Task: estimate the r²SCAN result for Sn3Pd12Ta [#123].
Answer: Sn 5p orbital occupancy per atom 2.4 and occupied Sn 5p band center relative to the Fermi level -4.53 eV

Task: estimate the r²SCAN+rVV10 result for Ag2SiS3(001) [P2_1/c] deposited on LaP(100) [Fm-3m].
Answer: interfacial work of separation 0.81 J/m^2, closest atomic contact across the interface 2.39 angstrom and dipole potential step across the interface 0.72 eV